First-principles data

CaZn3Al [I4mm, no. 107]; r²SCAN; E_hull: 56 meV atom⁻¹; E_coh per atom: 2.27 eV/atom; N(EF): 0.39 per eV per atom; Sommerfeld constant without mass enhancement: 4.60 mJ/(mol K²); mass density: 4.59 g cm⁻³
BaZn [Pm-3m]; r2SCAN, harmonic, at constant volume; Cv (r2SCAN, harmonic, T = 298 K): 49.4 J/(mol K)
Y4RuTe3 [Cmmm, no. 65]; r2SCAN+rVV10; E_hull: 75 meV atom⁻¹; E_coh per atom: 5.18 eV/atom; N(EF): 0.62 per eV per atom; Sommerfeld constant without mass enhancement: 11.60 mJ/(mol K²); mass density: 6.18 g cm⁻³; formation energy E_f calculated with spin–orbit coupling (SOC): -1.221 eV/atom
amorphous Fe58Co18B24 (at.%); r²SCAN (remark: a learned potential made the glass); vibrational entropy S_vib at room temperature: 2.84 k_B per atom; phonon zero-point energy: 51.8 meV atom⁻¹
γ′-NbCo3; PBEsol+DMFT; electronic specific heat coefficient: 12.548 mJ/(mol K²)
TiPt5P [P4/mmm, no. 123]; PBEsol+DMFT; electronic specific heat coefficient: 11.081 mJ/(mol K²)
La2Pt3Al5 [Ibam, no. 72]; r²SCAN; E_hull: 13 meV atom⁻¹; E_coh per atom: 5.36 eV/atom; N(EF): 0.50 per eV per atom; Sommerfeld constant without mass enhancement: 11.7 mJ/(mol K²); mass density: 8.44 g cm⁻³; formation energy E_f calculated with spin–orbit coupling (SOC): -1.062 eV/atom
Cu2RhI6 [R-3, no. 148]; PBEsol+DMFT; electronic specific heat coefficient: 38.115 mJ/(mol K²)